Calculated properties

## melt-quenched amorphous As₅₇Se₄.₃Te₃₈.₇
r²SCAN+D3 results
remark: a learned potential made the glass
E_form: 0.113 eV atom⁻¹